Simulation summary

## NbI₂F₂ in #71
r2SCAN+rVV10 results
E_hull: 0.0 meV per atom
cohesive energy per atom: 4.23 eV atom⁻¹
crystal density: 4.99 g/cm³
SOC-corrected formation energy: -1.933 eV atom⁻¹

## AgSe in C2/c
r2SCAN meta-GGA results
Ag 4d projected DOS at the Fermi level (states/eV per Ag atom): 0.15
Se 4p projected DOS at the Fermi level (states/eV per Se atom): 0.50

## Tl₂AgI₃ in #148
r2SCAN+rVV10 results
me* (∥ ab): 0.43 mₑ
me* along c: 0.75 mₑ

## C₉H₆FNO₂ in #14
r2SCAN+rVV10 results
distance between nearest carbon atoms: 1.38 Å